First-principles data

MnCrO4 (manganese chromate) [No. 63] by r2SCAN+U => conduction-band density-of-states effective mass 0.60 m_0, effective conduction band density of states (300 K) 1.2e+19 per cm³, energy difference from the first conduction band to the next with the same spin 0.36 eV, energy of the opposite-spin conduction band minimum above the CBM 0.57 eV, m_h* 2.2 m_0, DOS effective mass m*_DOS (holes) 1.4 m_0
Cr5S4 [No. 87] by r²SCAN => orbital-resolved DOS at E_F for Cr 3d (eV⁻¹ per Cr atom) 0.72, orbital-resolved DOS at E_F for S 3p (eV⁻¹ per S atom) 0.27
TaVW2 [F-43m] by r²SCAN => volume-specific absorption cross-section σ_abs/V of a small sphere in H₂O (400–700 nm) 12 μm²/μm³, volume-specific absorption cross-section σ_abs/V of a small sphere in H₂O (700–1350 nm) 5.3 μm²/μm³
Zr5Bi2 [C2/c] by r²SCAN => shortest Zr–Zr distance 3.05 Å, minimum Zr–Bi interatomic distance 3.09 Å
K2LiBe2F7 [P-421m] by HSE06 => computed minimum direct band gap 9.64 eV, computed electronic band gap E_g with SOC included 9.50 eV
MgTaPd4 [No. 12] by r²SCAN => ħω_p (intraband, unscreened) 4.77 eV, minimum unscreened plasma energy over polarizations 3.76 eV, lowest bulk plasmon energy 10.17 eV, solar absorptance α_s (opaque) 40 %, VLT (10 nm film) 22 %, width of the hyperbolic region 0.00 eV
CaLa3Ag2 [No. 26] by r²SCAN => plasma frequency 1.86 eV, rms Fermi velocity ⟨v_F²⟩^(1/2) 1.97 ×10⁵ m/s, ρ_0 × λ 30.4 ×10⁻¹⁶ Ω m², minimum plasma frequency 1.55 eV, plasma frequency along the direction where it is highest 2.21 eV, ρ_0λ along the best axis 22.7 ×10⁻¹⁶ Ω m²
Cs3Tb2DyS6 [C2/m], Tb on Cs's site, site 4g at 0 0.33 0, in the growth that favours it most by r2SCAN+rVV10 with HSE06 band edges (remark: further charges may be stable) => formation energy for E_F in the middle of the band gap 0.75 eV
BaLaBiO4 [No. 74] by r²SCAN => formation energy per atom -2.55 eV/atom
K2Ti4O9 (potassium tetratitanate) [No. 12] by r²SCAN => shear modulus of elasticity 37.9 GPa, Young's modulus E 97.9 GPa, Poisson ratio (ν) 0.29, density ρ 3.44 g/cm3, incompressibility K 68.8 GPa, elastic anisotropy index Aᵁ 2.4
LaCuHf2N4 [Cmcm], P substituting for N (next to 4 Hf), 1 in 16 by SOGGA11 (remark: doubtful: it includes the strain energy of another functional's geometry) => substitution energy 1.62 eV
C13H18N4O3 [No. 15] by r2SCAN+rVV10 => energy above the convex hull 150 meV/atom, cohesive energy per atom 4.73 eV/atom, density ρ 1.40 g/cm3
K2CdCr2O8·2H2O [No. 2] by r²SCAN => atomic volume 13.0 Å^3/atom
CsLiPdF6 [P312] by mBEEF => computed lowest direct bandgap 3.072 eV
Ta2Si [I4/mcm], dilute P solute by r²SCAN (remark: it replaces Si) => ΔH_soln (at solute saturation) 0.43 eV, solute misfit volume -2.0 Å³ per solute atom
InAlGa2TeSe3 [Cm], -0.8% biaxial strain in the (100) plane by PET-MAD-S 1.6+D3(BJ) (machine-learned potential) => lowest optical-branch frequency at the BZ center (negative for an imaginary mode) 48.89 cm-1
GeSi3O8 [P2/m] by PBEsol => K_0 277 GPa
C11H11F2NO3 [No. 4] by r2SCAN+rVV10 => minimum H–N interatomic distance 1.02 Å, minimum H–O interatomic distance 1.06 Å, minimum C–H interatomic distance 1.08 Å, minimum C–O interatomic distance 1.22 Å, minimum C–F interatomic distance 1.36 Å, shortest C–C distance 1.39 Å
orthorhombic CuTe(001)/monoclinic Y2SiO5(11-1) junction by r2SCAN+rVV10 (remark: this method failed a lab check: work of separation) => separation work 0.42 J m⁻²
La3RhPd2In2Sn [No. 38] by r²SCAN => La 5d orbital occupancy per atom 2.1, band center ε_5d − E_F of occupied La states -2.23 eV, La 4f orbital occupancy per atom 0.2, band center ε_4f − E_F of occupied La states -1.68 eV, Rh 4d orbital occupancy per atom 8.4, band center ε_4d − E_F of occupied Rh states -2.20 eV
Rh5SnSi [No. 123], 119Sn Mössbauer spectrum by r²SCAN => Sn Mössbauer shift δ (w.r.t. CaSnO3 or SnO2) 1.27 mm/s, Sn quadrupole splitting 0.15 mm/s, EFG tensor eigenvalue V_zz for Sn -1.76 ×10²¹ V/m², quadrupole asymmetry parameter for tin 0.00
Cd5ZnO6 [No. 12], v(Cd)[0] center, under Cd-rich growth conditions, 2a site at x = 0, y = 0, z = 0 by r²SCAN => defect formation energy without geometry optimisation 5.30 eV, total moment difference (final − initial) 0.0 Bohr magnetons
WIr2Pt [Ama2] by r²SCAN => EFG tensor eigenvalue V_zz for W -6.77 ×10²¹ V/m², quadrupole asymmetry parameter for tungsten 0.42
MoCo [No. 166] by r²SCAN => atomic volume 13.0 Å^3/atom
TiAl3-type Pd3In [I4/mmm] by PBEsol+DMFT => long-time d-shell moment in the paramagnet (maximum over sites) 0.020 Bohr magnetons, maximum instantaneous local moment of a d shell 0.684 Bohr magnetons, QP mass enhancement 1.041
Cu5O4Cl [P21/m], (100) surface by r2SCAN+U+rVV10 => surface energy γ 0.99 J m⁻²
Ca8Ga2Sn [No. 12] by r²SCAN => net spin moment μ_S from a spin-orbit calculation 1.60 μB per formula unit
(100) CsPbPSe4 surface [No. 62], Cs-terminated, with Se beneath, from the bulk band edges by HSE06 => surface EA 1.69 eV
Sr6AsP2 [Pnnm] by r2SCAN+rVV10 => energy above the convex hull 75 meV/atom, cohesive energy per atom 3.45 eV/atom, density ρ 3.10 g/cm3
La2RuCuZn [No. 11] by r²SCAN => size of the Cu NMR quadrupolar coupling C_Q 21.0 MHz, highest-frequency Cu NQR line 10.7 MHz, EFG tensor eigenvalue V_zz for Zn 4.26 ×10²¹ V/m², quadrupole asymmetry parameter for zinc 0.19, size of the Zn NMR quadrupolar coupling C_Q 12.6 MHz, highest-frequency Zn NQR line 3.74 MHz
BiPtTe [P213], (210) surface, ending in half a plane of Pt over BiTe by r2SCAN+rVV10 => azimuthally averaged tensile surface stress 0.4 N/m
RbAmSe4 [No. 125] by r2SCAN+rVV10 => D(E_F) with spin-orbit interaction 0.58 per eV per atom